Crystal & Symmetry & System & Theory & Remark & P binding energy (one added atom) [eV] \\
\hline
Zr2Ti2GaC3 & #194 & point defect P_i & r²SCAN & with the framework broken & 0.69 \\